Task: estimate the DFT (r2SCAN) result for LaNiCu4 (P-6m2).
Answer: ρλ figure of merit along the worst transport axis 20.1 ×10⁻¹⁶ Ω m²

Q: What does DFT (r2SCAN) give for Hf₆CrSi₂ (P-62m)?
A: The ρλ figure of merit along the worst transport axis is 36.4 ×10⁻¹⁶ Ω m².

Task: estimate the DFT (r2SCAN) result for Mg₃RhBi (Pmma).
Answer: ρλ figure of merit along the worst transport axis 24.9 ×10⁻¹⁶ Ω m²

Task: estimate the DFT (r2SCAN) result for Cu₂InGe (P2₁/m).
Answer: ρλ figure of merit along the worst transport axis 12.1 ×10⁻¹⁶ Ω m²

Task: estimate the r²SCAN+rVV10 result for InSn₂Bi (P4/mmm).
Answer: ρλ figure of merit along the worst transport axis 7.65 ×10⁻¹⁶ Ω m²

Task: estimate the DFT (r2SCAN) result for Ca₂MnNi₄As₃ (P-4m2).
Answer: ρλ figure of merit along the worst transport axis 23.5 ×10⁻¹⁶ Ω m²

Task: estimate the DFT (r2SCAN) result for Mg₃Rh₃Sn (R-3m).
Answer: ρλ figure of merit along the worst transport axis 38.8 ×10⁻¹⁶ Ω m²

Q: What does DFT (r2SCAN) give for Pd₅Te₆ (C2/m)?
A: The ρλ figure of merit along the worst transport axis is 16.9 ×10⁻¹⁶ Ω m².

Q: What does DFT (r2SCAN) give for Ni₁₂ZnSb₃ (P4/mmm)?
A: The ρλ figure of merit along the worst transport axis is 36.9 ×10⁻¹⁶ Ω m² and the degree of transport spin polarisation is 35 %.

Q: What does DFT (r2SCAN) give for LiBaPu2N4 (Cmcm)?
A: The ρλ figure of merit along the worst transport axis is 196 ×10⁻¹⁶ Ω m² and the degree of transport spin polarisation is 100 %.

Q: What does DFT (r2SCAN) give for Ca₃MgAg (P2₁/m)?
A: The ρλ figure of merit along the worst transport axis is 26.9 ×10⁻¹⁶ Ω m².

Q: What does DFT (r2SCAN) give for VRh₂Pd (P4/mmm)?
A: The ρλ figure of merit along the worst transport axis is 8.82 ×10⁻¹⁶ Ω m².

Q: What does DFT (r2SCAN) give for RaAl₄ (I4/mmm)?
A: The ρλ figure of merit along the worst transport axis is 75.7 ×10⁻¹⁶ Ω m².

Task: estimate the DFT (r2SCAN) result for Pr₃Zn₁₁ (Immm).
Answer: ρλ figure of merit along the worst transport axis 33.9 ×10⁻¹⁶ Ω m²

Task: estimate the DFT (r2SCAN) result for LaGdNi₄In₂ (Pmm2).
Answer: ρλ figure of merit along the worst transport axis 22.0 ×10⁻¹⁶ Ω m² and degree of transport spin polarisation -8 %

Task: estimate the DFT (r2SCAN) result for Sc₅Zn₂Sb (I4/mcm).
Answer: ρλ figure of merit along the worst transport axis 39.3 ×10⁻¹⁶ Ω m²